Computed values

Crystal & Space group & Method & Result \\
\hline
Heusler AlMnNi2 & - & PBE & cell volume 194.2 Å³; number of atoms in the cell 16 \\
Cd2Cs2I3Br3 & R-3m, #166 & PBEsol & cell volume (hexagonal axes) 1111 Å³; number of atoms in the cell 30 \\
Al3Ir3Ti2HfMg3 & Imm2, #44 & r2SCAN & cell volume 370.8 Å³; number of atoms in the cell 24; volume per atom 15.45 Å³ \\
Pt2GeSi & Pmc21, #26 & PET-MAD-S 1.6 (machine-learned potential) & cell volume 126.5 Å³; number of atoms in the cell 8; volume per atom 15.81 Å³ \\